r²SCAN+rVV10 gives r-boron monosulfide (at 600 K) a median free path (heat carriers) of 100 nm, a median speed (heat carriers) of 5.5 km/s and a median lifetime (heat carriers) of 16 ps.